First-principles data

BaZnSb2 in Pnma; r2SCAN+rVV10; average volume per atom: 30.0 A^3/atom
amorphous Si53B32P15 oxide; r2SCAN with HSE06's shift (remark: a learned potential made the glass); calculated band gap energy by the Tauc method: 7.83 eV; optical constant n at 633 nm: 1.480
alpha-MoNiO<sub>4</sub>(11-1) surface, outermost layer 3 O, subsurface Mo; r2SCAN+U; offset of the empty surface band minimum below the bulk CBM: 0.41 eV; average surface stress (f<sub>xx</sub> + f<sub>yy</sub>)/2 (positive in tension): -0.6 N/m
Mn<sub>7</sub>Sb<sub>10</sub>O<sub>18</sub>Br<sub>8</sub> in P-1, triclinic; r2SCAN+U+rVV10; CB effective mass m<sub>n</sub>* within the layers: 1.5 m_e; electron DOS mass m<sub>de</sub>: 3.6 m_e; effective DOS N<sub>c</sub> (T = 300 K): 1.7e+20 per cm³; energy distance to the next-lowest conduction band with the same spin orientation: 0.01 eV; m<sub>h</sub>*: 37 m_e; in-plane hole mass: 33 m_e
CsCaUCl6 in P-31c; r2SCAN+U; average volume per atom: 38.1 A^3/atom
AgPd<sub>5</sub>Mg<sub>3</sub> in P6<sub>3</sub>/mcm, hexagonal; r2SCAN; Pd 4d PDOS at E<sub>F</sub> (states/eV/Pd atom): 0.21; Ag 4d PDOS at E<sub>F</sub> (states/eV/Ag atom): 0.038
La<sub>6</sub>AsP<sub>3</sub>Se<sub>2</sub> in C2/m, monoclinic; r2SCAN+rVV10; calculated electronic band gap: 0.00 eV
Hf3Ni4As4 in Pm; r2SCAN; elastic modulus c<sub>44</sub>: 79.0 GPa; elastic modulus c<sub>55</sub>: 61.2 GPa; elastic modulus c<sub>66</sub>: 78.2 GPa; elastic modulus c<sub>15</sub>: 4.4 GPa; elastic modulus c<sub>25</sub>: 5.4 GPa; elastic modulus c<sub>35</sub>: 10.6 GPa
Al<sub>4</sub>In<sub>2</sub>O<sub>9</sub> in P-3c1, trigonal, Mg interstitial defect; r2SCAN (remark: with one Al atom pushed out of its site, with the framework broken); binding energy of an extra magnesium atom to the host lattice: -2.56 eV
Cr<sub>2</sub>TaSi<sub>6</sub> in C222, orthorhombic; r2SCAN; ρλ along the worst axis: 285 ×10⁻¹⁶ Ω m²
amorphous silicon yttrium oxynitride (Y/(Si+Y) = 0.14, N/(N+O) = 0.72); r2SCAN+rVV10 (remark: a learned potential made the glass; this method failed its lab check; its conductivities tend to be low); k<sub>AF</sub> (T = 100 K): 0.415 W m-1 K-1; k<sub>AF</sub> (T = 150 K): 0.655 W m-1 K-1; k<sub>AF</sub> (T = 200 K): 0.841 W m-1 K-1; k<sub>AF</sub> (T = 250 K): 0.981 W m-1 K-1; k<sub>AF</sub> (T = 400 K): 1.23 W m-1 K-1; k<sub>AF</sub> (T = 500 K): 1.32 W m-1 K-1
InBi<sub>3</sub>Te<sub>6</sub> in R3m, rhombohedral; r2SCAN+rVV10; net spin moment: 0.00 Bohr magnetons per atom
Co6AlGe in P4/mmm; r2SCAN; ρλ along the worst axis: 9.92 ×10⁻¹⁶ Ω m²; spin polarization of the current: 64 %
β-Ga1.75Al0.25O3/β-Ga1.25Al0.75O3 grown on β-Ga1.75Al0.25O3(001); a dielectric-dependent hybrid+SOC; conduction band offset of β-Ga1.25Al0.75O3 with respect to β-Ga1.75Al0.25O3: 0.448 eV; calculated bandgap of β-Ga1.75Al0.25O3: 5.297 eV; calculated bandgap of β-Ga1.25Al0.75O3: 5.806 eV
C<sub>5</sub>H<sub>5</sub>FBrN in P2<sub>1</sub>/m, monoclinic; rVV10 (remark: doubtful); effective mass of electrons: 2.56 m_e
beta-LiVO<sub>5</sub>As; r2SCAN+U; ΔH<sub>f</sub>: -2.08 eV per atom
InYCa in P6<sub>3</sub>/mmc, hexagonal; PBEsol with the coupling to phonons; γ: 1.78 mJ/(mol K²)
Ti12Sn3Bi in Pmmm; r2SCAN; net spin moment μ<sub>S</sub> from a spin-orbit calculation: 13.48 μB per formula unit
IrCuRbCl<sub>6</sub> in C2, monoclinic; r2SCAN+rVV10; hole effective mass along the b axis: 4.7 m_e; effective mass of holes normal to the (100) plane: 9.5 m_e; m<sub>h</sub>* (∥ c): 12 m_e
Pd<sub>4</sub>RuSc<sub>5</sub> in P4/mmm, tetragonal; r2SCAN; B<sub>0</sub>: 127 GPa
Pt<sub>5</sub>SrGe<sub>2</sub> in Immm, orthorhombic; r2SCAN; real part of the dielectric constant at a wavelength of 633 nm: -0.99; ε<sub>2</sub> at 633 nm: 21
Ga<sub>2</sub>InGe in R-3m, rhombohedral; r2SCAN; average volume of indium atoms by Bader partitioning: 25.3 Å3; average volume of gallium atoms by Bader partitioning: 19.4 Å3; average volume of germanium atoms by Bader partitioning: 21.7 Å3
Imm2 SrSi6N8(010) on P21 HfZrO4(001) [ferroelectric hafnia (100)]; r2SCAN+rVV10 with HSE06 band edges; valence band offset of SrSi<sub>6</sub>N<sub>8</sub> with respect to HfZrO<sub>4</sub>: 2.52 eV; conduction band offset of SrSi<sub>6</sub>N<sub>8</sub> with respect to HfZrO<sub>4</sub>: 1.25 eV
SnCa<sub>2</sub>S in R-3m, rhombohedral; r2SCAN+rVV10; CIELAB lightness L*: 73; redness (a*): 0.00; b*: 12; colour coordinate C* (CIELAB): 12